DFT results

## copper gallium ditelluride (CuGaTe2) in R3m
r2SCAN+rVV10 results
vib. entropy (50 K): 28.0 J/(mol K)
vib. entropy (100 K): 68.4 J/(mol K)
vib. entropy (200 K): 126.8 J/(mol K)
vib. entropy (298 K): 164.4 J/(mol K)
vib. entropy (600 K): 232.8 J/(mol K)
vib. entropy (1000 K): 283.2 J/(mol K)

## lanthanum chloride La2Cl5 in P21/m
r2SCAN+rVV10 results
vib. entropy (50 K): 28.7 J/(mol K)
vib. entropy (100 K): 88.9 J/(mol K)
vib. entropy (200 K): 185.5 J/(mol K)
vib. entropy (298 K): 249.9 J/(mol K)
vib. entropy (600 K): 368.9 J/(mol K)
vib. entropy (1000 K): 457.8 J/(mol K)

## nickel oxide Ni5O8 in R-3m
r2SCAN+U results
vib. entropy (50 K): 6 J/(mol K)
vib. entropy (100 K): 30 J/(mol K)
vib. entropy (200 K): 101 J/(mol K)
vib. entropy (298 K): 178 J/(mol K)
vib. entropy (600 K): 363 J/(mol K)
vib. entropy (1000 K): 519 J/(mol K)

## silver copper indium sulfide AgCuIn2S4 in I-42m
DFT (r2SCAN) results
vib. entropy (50 K): 48.0 J/(mol K)
vib. entropy (100 K): 112.0 J/(mol K)
vib. entropy (200 K): 212.0 J/(mol K)
vib. entropy (298 K): 283.2 J/(mol K)
vib. entropy (600 K): 416.8 J/(mol K)
vib. entropy (1000 K): 516.8 J/(mol K)